{"compound": "Y9Mg4Ir", "space_group": "No. 194", "method": "r2SCAN", "density of states at the Fermi energy [per eV per atom]": 0.75}
{"compound": "Ti10CSb6", "space_group": "P-31m", "method": "r2SCAN", "density of states at the Fermi energy [per eV per atom]": 0.56}
{"compound": "CaSc2Pd4Ge4", "space_group": "No. 71", "method": "r2SCAN", "density of states at the Fermi energy [per eV per atom]": 0.30}
{"compound": "BiGaSe", "space_group": "P3m1", "method": "r²SCAN+rVV10", "density of states at the Fermi energy [per eV per atom]": 0.16}
{"compound": "Ba3Mg7Sn4", "space_group": "No. 12", "method": "r2SCAN", "density of states at the Fermi energy [per eV per atom]": 0.33}
{"compound": "Ni4IrPt3", "space_group": "No. 12", "method": "r2SCAN", "density of states at the Fermi energy [per eV per atom]": 0.98}
{"compound": "Nb14RuPt", "space_group": "Cmmm", "method": "r2SCAN", "density of states at the Fermi energy [per eV per atom]": 0.85}
{"compound": "Rh2AuSn4", "space_group": "R-3m", "method": "r2SCAN", "density of states at the Fermi energy [per eV per atom]": 0.38}
{"compound": "MnVTe4", "space_group": "No. 10", "method": "r²SCAN+rVV10", "density of states at the Fermi energy [per eV per atom]": 0.34}
{"compound": "Ag3Au8Al2", "space_group": "No. 10", "method": "r2SCAN", "density of states at the Fermi energy [per eV per atom]": 0.30}
{"compound": "V2Rh3Cu", "space_group": "No. 65", "method": "r2SCAN", "density of states at the Fermi energy [per eV per atom]": 0.61}
{"compound": "Sc6IrGa3", "space_group": "No. 11", "method": "r2SCAN", "density of states at the Fermi energy [per eV per atom]": 0.50}
{"compound": "Sc6Ge2SbSe3", "space_group": "No. 12", "method": "r2SCAN", "density of states at the Fermi energy [per eV per atom]": 0.21}
{"compound": "LaFeN3", "space_group": "No. 2", "method": "r2SCAN", "density of states at the Fermi energy [per eV per atom]": 0.074}
{"compound": "Fr3Rb2(O2)4", "space_group": "No. 12", "method": "r²SCAN+rVV10", "density of states at the Fermi energy [per eV per atom]": 0.62}
{"compound": "BaLaSn", "space_group": "No. 139", "method": "r2SCAN", "density of states at the Fermi energy [per eV per atom]": 0.50}